- CaNiC$_{2}$ (space group Amm2, orthorhombic): r2SCAN energy above hull 14 meV/atom, cohesive energy 5.75 eV/atom, states at Fermi level 0.09 per eV per atom, unenhanced Sommerfeld coefficient 0.84 mJ/(mol K²), density 4.10 g/cm³
- Sr2NiSi3 (space group Fmmm): r2SCAN energy above hull 5 meV/atom, cohesive energy 4.27 eV/atom, states at Fermi level 0.40 per eV per atom, unenhanced Sommerfeld coefficient 5.64 mJ/(mol K²), density 3.97 g/cm³
- W$_{3}$Ru$_{3}$Pt$_{2}$ (space group Pmmm, orthorhombic): r2SCAN energy above hull 71 meV/atom, cohesive energy 6.91 eV/atom, states at Fermi level 0.60 per eV per atom, unenhanced Sommerfeld coefficient 11.36 mJ/(mol K²), density 17.62 g/cm³, formation energy with spin-orbit coupling -0.138 eV/atom
- La3Zn2Si4 (space group C2/m): r2SCAN energy above hull 0.0 meV/atom, cohesive energy 4.49 eV/atom, states at Fermi level 0.34 per eV per atom, unenhanced Sommerfeld coefficient 7.20 mJ/(mol K²), density 5.53 g/cm³
- ScGaI (space group P-3m1, trigonal): r2SCAN+rVV10 energy above hull 0.0 meV/atom, cohesive energy 3.93 eV/atom, states at Fermi level 0.22 per eV per atom, unenhanced Sommerfeld coefficient 1.59 mJ/(mol K²), density 5.19 g/cm³, formation energy with spin-orbit coupling -1.024 eV/atom
- AuSn$_{4}$Sb$_{2}$ (space group C2/m, monoclinic): r2SCAN+rVV10 energy above hull 98 meV/atom, cohesive energy 3.28 eV/atom, states at Fermi level 0.34 per eV per atom, unenhanced Sommerfeld coefficient 5.60 mJ/(mol K²), density 7.58 g/cm³, formation energy with spin-orbit coupling 0.039 eV/atom
- Nb$_{2}$PdTe$_{5}$ (space group C2/m, monoclinic): r2SCAN+rVV10 energy above hull 18 meV/atom, cohesive energy 4.31 eV/atom, states at Fermi level 0.34 per eV per atom, unenhanced Sommerfeld coefficient 6.40 mJ/(mol K²), density 7.53 g/cm³, formation energy with spin-orbit coupling -0.489 eV/atom
- La5PdAu2 (space group Pbam): r2SCAN energy above hull 52 meV/atom, cohesive energy 4.46 eV/atom, states at Fermi level 1.07 per eV per atom, unenhanced Sommerfeld coefficient 20.24 mJ/(mol K²), density 8.19 g/cm³, formation energy with spin-orbit coupling -0.650 eV/atom
- Ir4Pt (space group Immm): r2SCAN energy above hull 45 meV/atom, cohesive energy 6.79 eV/atom, states at Fermi level 0.98 per eV per atom, unenhanced Sommerfeld coefficient 11.55 mJ/(mol K²), density 22.22 g/cm³, formation energy with spin-orbit coupling 0.044 eV/atom
- Ca$_{2}$ScPt$_{4}$Si$_{3}$ (space group P-4m2, tetragonal): r2SCAN energy above hull 71 meV/atom, cohesive energy 5.57 eV/atom, states at Fermi level 0.43 per eV per atom, unenhanced Sommerfeld coefficient 10.2 mJ/(mol K²), density 8.96 g/cm³, formation energy with spin-orbit coupling -1.057 eV/atom
- Sr$_{6}$Al$_{7}$O$_{16}$ (space group I-43d, cubic): r2SCAN energy above hull 0.0 meV/atom, cohesive energy 6.05 eV/atom, states at Fermi level 0.08 per eV per atom, unenhanced Sommerfeld coefficient 5.5 mJ/(mol K²), density 3.42 g/cm³
- U$_{3}$Ta$_{2}$NbC$_{6}$ (space group C2/m, monoclinic): r2SCAN energy above hull 0.0 meV/atom, cohesive energy 7.62 eV/atom, states at Fermi level 0.70 per eV per atom, unenhanced Sommerfeld coefficient 19.9 mJ/(mol K²), density 13.24 g/cm³, formation energy with spin-orbit coupling -0.618 eV/atom
- Zr$_{2}$Ru$_{3}$Ga$_{2}$ (space group C2/m, monoclinic): r2SCAN energy above hull 85 meV/atom, cohesive energy 5.70 eV/atom, states at Fermi level 0.55 per eV per atom, unenhanced Sommerfeld coefficient 9.10 mJ/(mol K²), density 9.07 g/cm³
- Ba$_{2}$Pd$_{3}$As (space group Pmm2, orthorhombic): r2SCAN energy above hull 96 meV/atom, cohesive energy 3.97 eV/atom, states at Fermi level 0.45 per eV per atom, unenhanced Sommerfeld coefficient 6.36 mJ/(mol K²), density 7.06 g/cm³
- Sc5NiCu4 (space group P4/mmm): r2SCAN energy above hull 2 meV/atom, cohesive energy 4.34 eV/atom, states at Fermi level 0.62 per eV per atom, unenhanced Sommerfeld coefficient 14.7 mJ/(mol K²), density 5.35 g/cm³
- Ta6PtAl (space group Pm-3): r2SCAN energy above hull 35 meV/atom, cohesive energy 7.45 eV/atom, states at Fermi level 1.06 per eV per atom, unenhanced Sommerfeld coefficient 20.00 mJ/(mol K²), density 15.73 g/cm³, formation energy with spin-orbit coupling -0.346 eV/atom
- La$_{2}$Cu$_{3}$Zn$_{5}$ (space group P-4m2, tetragonal): r2SCAN energy above hull 60 meV/atom, cohesive energy 2.95 eV/atom, states at Fermi level 0.70 per eV per atom, unenhanced Sommerfeld coefficient 16.4 mJ/(mol K²), density 7.15 g/cm³
- CaYRhGa (space group Amm2, orthorhombic): r2SCAN energy above hull 81 meV/atom, cohesive energy 4.27 eV/atom, states at Fermi level 0.65 per eV per atom, unenhanced Sommerfeld coefficient 6.16 mJ/(mol K²), density 5.38 g/cm³
- YCrB4-type YbAlB$_{4}$: r2SCAN energy above hull 0.0 meV/atom, cohesive energy 5.57 eV/atom, states at Fermi level 0.31 per eV per atom, unenhanced Sommerfeld coefficient 4.32 mJ/(mol K²), density 6.80 g/cm³, formation energy with spin-orbit coupling -0.520 eV/atom [measured: Sommerfeld coefficient 130.2 mJ/(mol K²) (α, approximate, low-temperature Fermi liquid state)]
- Sr2Au6SiAs (space group Pmmn): r2SCAN energy above hull 77 meV/atom, cohesive energy 3.71 eV/atom, states at Fermi level 0.38 per eV per atom, unenhanced Sommerfeld coefficient 8.9 mJ/(mol K²), density 10.62 g/cm³, formation energy with spin-orbit coupling -0.552 eV/atom
- Pd$_{9}$PtSn$_{2}$ (space group P4/mmm, tetragonal): r2SCAN energy above hull 23 meV/atom, cohesive energy 4.42 eV/atom, states at Fermi level 0.61 per eV per atom, unenhanced Sommerfeld coefficient 17.2 mJ/(mol K²), density 12.29 g/cm³, formation energy with spin-orbit coupling -0.326 eV/atom
- Y$_{2}$Zn$_{4}$Ga$_{3}$Al (space group P-4m2, tetragonal): r2SCAN energy above hull 8 meV/atom, cohesive energy 3.13 eV/atom, states at Fermi level 0.23 per eV per atom, unenhanced Sommerfeld coefficient 5.5 mJ/(mol K²), density 6.26 g/cm³
- MnPd8Ga2 (space group C2/m): r2SCAN energy above hull 34 meV/atom, cohesive energy 4.25 eV/atom, states at Fermi level 0.39 per eV per atom, unenhanced Sommerfeld coefficient 10.1 mJ/(mol K²), density 10.67 g/cm³
- Pd6AgGe (space group P4/mmm): r2SCAN energy above hull 73 meV/atom, cohesive energy 4.10 eV/atom, states at Fermi level 0.62 per eV per atom, unenhanced Sommerfeld coefficient 11.76 mJ/(mol K²), density 11.23 g/cm³
- Cu6InO8 (space group Fm-3m): r2SCAN energy above hull 15 meV/atom, cohesive energy 4.15 eV/atom, states at Fermi level 0.15 per eV per atom, unenhanced Sommerfeld coefficient 5.1 mJ/(mol K²), density 5.42 g/cm³
- Y$_{7}$CoS$_{5}$ (space group Cmcm, orthorhombic): r2SCAN energy above hull 5 meV/atom, cohesive energy 5.48 eV/atom, states at Fermi level 0.40 per eV per atom, unenhanced Sommerfeld coefficient 12.2 mJ/(mol K²), density 4.79 g/cm³
- AgMnS$_{2}$ (space group Cm, monoclinic): r2SCAN energy above hull 26 meV/atom, cohesive energy 3.60 eV/atom, states at Fermi level 0.24 per eV per atom, unenhanced Sommerfeld coefficient 2.24 mJ/(mol K²), density 5.03 g/cm³
- La2SbO (space group P4/nmm): r2SCAN+rVV10 energy above hull 7 meV/atom, cohesive energy 5.89 eV/atom, states at Fermi level 0.53 per eV per atom, unenhanced Sommerfeld coefficient 4.96 mJ/(mol K²), density 6.72 g/cm³, formation energy with spin-orbit coupling -2.366 eV/atom
- Zr6GeAs3P2 (space group C2/m): r2SCAN energy above hull 62 meV/atom, cohesive energy 5.76 eV/atom, states at Fermi level 0.40 per eV per atom, unenhanced Sommerfeld coefficient 11.3 mJ/(mol K²), density 6.35 g/cm³
- Zr$_{2}$MnCu (space group P4/mmm, tetragonal): r2SCAN energy above hull 69 meV/atom, cohesive energy 4.71 eV/atom, states at Fermi level 0.71 per eV per atom, unenhanced Sommerfeld coefficient 6.72 mJ/(mol K²), density 6.89 g/cm³
- Ba$_{6}$Zn$_{2}$In (space group Immm, orthorhombic): r2SCAN energy above hull 33 meV/atom, cohesive energy 2.17 eV/atom, states at Fermi level 0.67 per eV per atom, unenhanced Sommerfeld coefficient 14.31 mJ/(mol K²), density 4.41 g/cm³
- Zr5CrSb2 (space group I4/mcm): r2SCAN energy above hull 33 meV/atom, cohesive energy 5.16 eV/atom, states at Fermi level 0.75 per eV per atom, unenhanced Sommerfeld coefficient 14.16 mJ/(mol K²), density 7.21 g/cm³, formation energy with spin-orbit coupling -0.535 eV/atom